Calculated properties

cubic Ti4Co7Ge6 (space group No. 229) was studied in r2SCAN, where its cell volume V equals 441.3 Å³ and its number of atoms in the cell equals 34.